{"compound": "monoclinic Y₃Au₈Al₃", "space_group": "C2/m, No. 12", "method": "DFT-r2SCAN", "Y 4d PDOS at EF (states/eV/Y atom)": 0.74, "Au 5d PDOS at EF (states/eV/Au atom)": 0.081, "Al 3p PDOS at EF (states/eV/Al atom)": 0.44}
{"compound": "tetragonal TiW", "space_group": "P4/nmm, No. 129", "method": "DFT-r2SCAN", "Ti 3d PDOS at EF (states/eV/Ti atom)": 0.92, "W 5d PDOS at EF (states/eV/W atom)": 0.48}
{"compound": "Y2MgRu", "space_group": "P4/mmm", "method": "DFT-r2SCAN", "Y 4d PDOS at EF (states/eV/Y atom)": 0.54, "Ru 4d PDOS at EF (states/eV/Ru atom)": 0.41}
{"compound": "tetragonal CmPdCuSi₂", "space_group": "I4̄m2, No. 119", "method": "DFT-r2SCAN", "Fermi-level density of states projected onto Cm 6d orbitals (eV⁻¹ per Cm atom)": 0.45, "Fermi-level density of states projected onto Cm 5f orbitals (eV⁻¹ per Cm atom)": 0.10, "Pd 4d PDOS at EF (states/eV/Pd atom)": 0.20, "Cu 3d PDOS at EF (states/eV/Cu atom)": 0.12, "Si 3p PDOS at EF (states/eV/Si atom)": 0.28}
{"compound": "Au4GaSnSb2", "space_group": "I4/mmm", "method": "DFT-r2SCAN", "Sb 5p PDOS at EF (states/eV/Sb atom)": 0.58}
{"compound": "Sc5SiO5", "space_group": "C2/m", "method": "DFT-r2SCAN", "Sc 3d PDOS at EF (states/eV/Sc atom)": 0.35, "Si 3p PDOS at EF (states/eV/Si atom)": 0.063, "O 2p PDOS at EF (states/eV/O atom)": 0.020}
{"compound": "tetragonal Mg₂Rh₂As", "space_group": "P4/mbm, No. 127", "method": "DFT-r2SCAN", "Rh 4d PDOS at EF (states/eV/Rh atom)": 0.59, "As 4s PDOS at EF (states/eV/As atom)": 0.053, "As 4p PDOS at EF (states/eV/As atom)": 0.51}
{"compound": "hexagonal Tb₆FeBi₂", "space_group": "P6̄2m, No. 189", "method": "r2SCAN+rVV10", "Tb 5d PDOS at EF (states/eV/Tb atom)": 0.71, "Fe 3d PDOS at EF (states/eV/Fe atom)": 0.38, "Bi 6s PDOS at EF (states/eV/Bi atom)": 0.008, "Bi 6p PDOS at EF (states/eV/Bi atom)": 0.091}
{"compound": "cubic Ti₆ZnSn", "space_group": "Pm3̄, No. 200", "method": "DFT-r2SCAN", "Ti 3d PDOS at EF (states/eV/Ti atom)": 1.23, "Zn 3d PDOS at EF (states/eV/Zn atom)": 0.029, "Sn 5s PDOS at EF (states/eV/Sn atom)": 0.020, "Sn 5p PDOS at EF (states/eV/Sn atom)": 0.25}
{"compound": "tetragonal NiAu₃", "space_group": "I4/mmm, No. 139", "method": "DFT-r2SCAN", "Ni 3d PDOS at EF (states/eV/Ni atom)": 1.38, "Au 5d PDOS at EF (states/eV/Au atom)": 0.13}
{"compound": "orthorhombic ZrFeSi", "space_group": "Pnma, No. 62", "method": "DFT-r2SCAN", "Zr 4d PDOS at EF (states/eV/Zr atom)": 0.28, "Fe 3d PDOS at EF (states/eV/Fe atom)": 0.37, "Si 3p PDOS at EF (states/eV/Si atom)": 0.058}
{"compound": "tetragonal La₄ScMg₅", "space_group": "P4/mmm, No. 123", "method": "DFT-r2SCAN", "La 5d PDOS at EF (states/eV/La atom)": 1.18, "La 4f PDOS at EF (states/eV/La atom)": 0.10, "Sc 3d PDOS at EF (states/eV/Sc atom)": 1.21}
{"compound": "orthorhombic YRuGa₄", "space_group": "Pmma, No. 51", "method": "DFT-r2SCAN", "Y 4d PDOS at EF (states/eV/Y atom)": 0.33, "Ru 4d PDOS at EF (states/eV/Ru atom)": 0.49, "Ga 4s PDOS at EF (states/eV/Ga atom)": 0.021, "Ga 4p PDOS at EF (states/eV/Ga atom)": 0.21}
{"compound": "monoclinic Pd₄CuBi", "space_group": "C2/m, No. 12", "method": "DFT-r2SCAN", "Pd 4d PDOS at EF (states/eV/Pd atom)": 0.30, "Cu 3d PDOS at EF (states/eV/Cu atom)": 0.15, "Bi 6s PDOS at EF (states/eV/Bi atom)": 0.086, "Bi 6p PDOS at EF (states/eV/Bi atom)": 0.41}
{"compound": "triclinic Nb₂VMo₈", "space_group": "P1, No. 1", "method": "DFT-r2SCAN", "Nb 4d PDOS at EF (states/eV/Nb atom)": 0.39, "V 3d PDOS at EF (states/eV/V atom)": 0.68, "Mo 4d PDOS at EF (states/eV/Mo atom)": 0.39}
{"compound": "cubic Ca₃Fe₄Ge₄", "space_group": "I4̄3m, No. 217", "method": "DFT-r2SCAN", "Ca 3d PDOS at EF (states/eV/Ca atom)": 0.24, "Fe 3d PDOS at EF (states/eV/Fe atom)": 1.21, "Ge 4s PDOS at EF (states/eV/Ge atom)": 0.014, "Ge 4p PDOS at EF (states/eV/Ge atom)": 0.37}
{"compound": "monoclinic ScRhP", "space_group": "P2₁/m, No. 11", "method": "DFT-r2SCAN", "Sc 3d PDOS at EF (states/eV/Sc atom)": 0.49, "Rh 4d PDOS at EF (states/eV/Rh atom)": 0.71, "P 3p PDOS at EF (states/eV/P atom)": 0.30}
{"compound": "NbPd9Zn2", "space_group": "P4/mmm", "method": "DFT-r2SCAN", "Nb 4d PDOS at EF (states/eV/Nb atom)": 0.65, "Pd 4d PDOS at EF (states/eV/Pd atom)": 0.69, "Zn 3d PDOS at EF (states/eV/Zn atom)": 0.012}
{"compound": "tetragonal CaPt₂ZnAl", "space_group": "I4̄m2, No. 119", "method": "DFT-r2SCAN", "Ca 3d PDOS at EF (states/eV/Ca atom)": 0.24, "Pt 5d PDOS at EF (states/eV/Pt atom)": 0.20, "Zn 3d PDOS at EF (states/eV/Zn atom)": 0.010, "Al 3p PDOS at EF (states/eV/Al atom)": 0.47}
{"compound": "Ba2Rh4BiSb3", "space_group": "P-4m2", "method": "DFT-r2SCAN", "Ba 5d PDOS at EF (states/eV/Ba atom)": 0.46, "Rh 4d PDOS at EF (states/eV/Rh atom)": 0.85, "Bi 6s PDOS at EF (states/eV/Bi atom)": 0.063, "Bi 6p PDOS at EF (states/eV/Bi atom)": 0.40, "Sb 5s PDOS at EF (states/eV/Sb atom)": 0.043, "Sb 5p PDOS at EF (states/eV/Sb atom)": 0.49}
{"compound": "tetragonal Ti₃TaMn₂", "space_group": "P4/mmm, No. 123", "method": "DFT-r2SCAN", "Ti 3d PDOS at EF (states/eV/Ti atom)": 0.61, "Ta 5d PDOS at EF (states/eV/Ta atom)": 0.90, "Mn 3d PDOS at EF (states/eV/Mn atom)": 0.96}
{"compound": "tetragonal MgTiPt₂Bi₂", "space_group": "I4̄2d, No. 122", "method": "DFT-r2SCAN", "Ti 3d PDOS at EF (states/eV/Ti atom)": 0.14, "Pt 5d PDOS at EF (states/eV/Pt atom)": 0.007, "Bi 6s PDOS at EF (states/eV/Bi atom)": 0.003, "Bi 6p PDOS at EF (states/eV/Bi atom)": 0.011}
{"compound": "tetragonal Rh₂CuSi", "space_group": "P4/mmm, No. 123", "method": "DFT-r2SCAN", "Rh 4d PDOS at EF (states/eV/Rh atom)": 0.53, "Cu 3d PDOS at EF (states/eV/Cu atom)": 0.20, "Si 3p PDOS at EF (states/eV/Si atom)": 0.099}
{"compound": "orthorhombic Yb₂OsB₆", "space_group": "Pbam, No. 55", "method": "DFT-r2SCAN", "Yb 5d PDOS at EF (states/eV/Yb atom)": 0.11, "Yb 4f PDOS at EF (states/eV/Yb atom)": 3.00, "Os 5d PDOS at EF (states/eV/Os atom)": 0.29, "B 2p PDOS at EF (states/eV/B atom)": 0.070}